Task: estimate the r2SCAN result for CaIr₂Zr₂ (I4/mmm).
Answer: average interband ε₂ between 800 and 2500 nm 19